First-principles data

CsCl-type YAu by PET-OMAD-S (machine-learned potential) → mean linear thermal expansion coefficient at 300 K 14.96 10⁻⁶/K, mean Grüneisen parameter at 300 K 2.195, heat capacity at constant pressure at 300 K 50.42 J/(mol K), entropy at 298.15 K 100.24 J/(mol K)
BaMg$_2$Sb$_2$ [P$\bar{3}$m1], element: Sb by r²SCAN+rVV10, harmonic → ratio of the lowest phonon gap's upper edge to its lower (1 if there is no gap) by r2SCAN 1.37, zero-point energy by r2SCAN 26.3 meV per atom, vibrational entropy at 298 K by r2SCAN 192.0 J/(mol K), mean frequency of Sb's vibrations by r2SCAN 104 cm⁻¹, mean force constant of Sb by r2SCAN 92 N/m, root-mean-square displacement of Sb along one axis at 0 K by r2SCAN 0.0395 Å